r2SCAN predicts that GeHf2Sn2Zr4 in Amm2 has a mean distance from Zr to its 11 nearest neighbours of 3.164 Å. r2SCAN+rVV10 with HSE06 band edges predicts that the Si2N2O(110) [Cmc21]/InS(010) [Pnnm] heterojunction has a valence offset (film less substrate) of -1.12 eV and a conduction offset (film less substrate) of 3.64 eV.